Calculated properties

Compound; Symmetry; Case; Functional; Result
MgMnCr4Se8; F-43m; calculated at 600 K; r2SCAN; "median free path (heat carriers) 52 nm; median speed (heat carriers) 2.4 km/s; median lifetime (heat carriers) 21 ps"
Ba2GaSbS5; Pnma; calculated at 300 K; r²SCAN+rVV10; "median free path (heat carriers) 31 nm; median speed (heat carriers) 2.0 km/s; median lifetime (heat carriers) 13 ps"
SrPdTeO6; P312; calculated at 300 K; r2SCAN; "median free path (heat carriers) 33 nm; median speed (heat carriers) 2.7 km/s; median lifetime (heat carriers) 13 ps"
LuN; Fm-3m; at 600 K; r2SCAN; "median free path (heat carriers) 17 nm; median speed (heat carriers) 2.9 km/s; median lifetime (heat carriers) 7.1 ps"
Ba3LaInO6; R-3c; calculated at 300 K; r2SCAN; "median free path (heat carriers) 20 nm; median speed (heat carriers) 2.3 km/s; median lifetime (heat carriers) 7.6 ps"
CsTmSiS4; P212121; at 600 K; r²SCAN+rVV10; "median free path (heat carriers) 5.2 nm; median speed (heat carriers) 1.5 km/s; median lifetime (heat carriers) 3.6 ps"
CuNb3O8; P21/c; at 300 K; r2SCAN; "median free path (heat carriers) 15 nm; median speed (heat carriers) 2.7 km/s; median lifetime (heat carriers) 5.4 ps"
Cu2GaAlTe4; I-4; calculated at 600 K; r²SCAN+rVV10; "median free path (heat carriers) 120 nm; median speed (heat carriers) 2.1 km/s; median lifetime (heat carriers) 54 ps"
GaAl2P3; Cc; at 300 K; r2SCAN; "median free path (heat carriers) 370 nm; median speed (heat carriers) 3.9 km/s; median lifetime (heat carriers) 89 ps"
ringwoodite (dimagnesium silicate); -; calculated at 600 K; r2SCAN; "median free path (heat carriers) 22 nm; median speed (heat carriers) 5.8 km/s; median lifetime (heat carriers) 3.3 ps"
magnesium indium telluride; I-4; calculated at 600 K; r²SCAN+rVV10; "median free path (heat carriers) 30 nm; median speed (heat carriers) 1.5 km/s; median lifetime (heat carriers) 17 ps"
CdZn4Se5; I-4m2; calculated at 300 K; r2SCAN; "median free path (heat carriers) 78 nm; median speed (heat carriers) 2.0 km/s; median lifetime (heat carriers) 41 ps"
Zn2GeS4; I-42m; at 300 K; r2SCAN; "median free path (heat carriers) 160 nm; median speed (heat carriers) 2.7 km/s; median lifetime (heat carriers) 50 ps"
Zn3BeSe4; I-42m; calculated at 600 K; r2SCAN; "median free path (heat carriers) 73 nm; median speed (heat carriers) 2.3 km/s; median lifetime (heat carriers) 25 ps"
weberite-type Ba2U2O7; -; calculated at 300 K; r²SCAN+U; "median free path (heat carriers) 3.3 nm; median speed (heat carriers) 2.2 km/s; median lifetime (heat carriers) 2.3 ps"
α-Bi2O3; P21/c; at 300 K; r2SCAN; "median free path (heat carriers) 15 nm; median speed (heat carriers) 1.6 km/s; median lifetime (heat carriers) 9.4 ps"
trivanadium tetrasulfide; C2/m; calculated at 300 K; r2SCAN; "median free path (heat carriers) 56 nm; median speed (heat carriers) 3.5 km/s; median lifetime (heat carriers) 16 ps"
BaSnSi3O9; P-6c2; at 300 K; r2SCAN; "median free path (heat carriers) 39 nm; median speed (heat carriers) 3.0 km/s; median lifetime (heat carriers) 10 ps"
Cu2ScAlO4; P-3m1; calculated at 600 K; r2SCAN; "median free path (heat carriers) 15 nm; median speed (heat carriers) 4.2 km/s; median lifetime (heat carriers) 3.5 ps"
GaSiTe; R-3m; calculated at 600 K; r²SCAN+rVV10; "median free path (heat carriers) 64 nm; median speed (heat carriers) 2.2 km/s; median lifetime (heat carriers) 35 ps"
γ-cobalt(II) metavanadate; -; calculated at 600 K; r²SCAN+U; "median free path (heat carriers) 11 nm; median speed (heat carriers) 3.4 km/s; median lifetime (heat carriers) 2.9 ps"
VSbO4; P21/c; at 600 K; r2SCAN; "median free path (heat carriers) 32 nm; median speed (heat carriers) 4.1 km/s; median lifetime (heat carriers) 6.9 ps"
Li2Co(SO4)2; P21/c; at 300 K; r²SCAN+U; "median free path (heat carriers) 14 nm; median speed (heat carriers) 2.9 km/s; median lifetime (heat carriers) 4.4 ps"
YBiTe3; R3m; calculated at 300 K; r²SCAN+rVV10; "median free path (heat carriers) 36 nm; median speed (heat carriers) 1.4 km/s; median lifetime (heat carriers) 23 ps"
Ta2Co2GaSb; I-42d; calculated at 300 K; r2SCAN; "median free path (heat carriers) 89 nm; median speed (heat carriers) 2.8 km/s; median lifetime (heat carriers) 27 ps"
manganese(II) orthogermanate; Pbam; calculated at 300 K; r²SCAN+U; "median free path (heat carriers) 21 nm; median speed (heat carriers) 3.5 km/s; median lifetime (heat carriers) 5.2 ps"
Na2O2; P-62m; at 300 K; r2SCAN; "median free path (heat carriers) 10 nm; median speed (heat carriers) 3.4 km/s; median lifetime (heat carriers) 2.7 ps"
thermessaite (K2Al(SO4)F3); -; calculated at 300 K; r2SCAN; "median free path (heat carriers) 3.2 nm; median speed (heat carriers) 2.4 km/s"
CuCo4InSe8; F-43m; calculated at 300 K; r2SCAN; "median free path (heat carriers) 88 nm; median speed (heat carriers) 2.4 km/s; median lifetime (heat carriers) 33 ps"
InGa7N8; Cm; calculated at 600 K; r2SCAN; "median free path (heat carriers) 170 nm; median speed (heat carriers) 3.7 km/s; median lifetime (heat carriers) 38 ps"
alpha-PbO2-type GeO2; Pbcn; at 300 K; r2SCAN; "median free path (heat carriers) 74 nm; median speed (heat carriers) 4.3 km/s; median lifetime (heat carriers) 14 ps"
La3AlO6; Cmc21; calculated at 300 K; r2SCAN; "median free path (heat carriers) 37 nm; median speed (heat carriers) 2.7 km/s; median lifetime (heat carriers) 11 ps"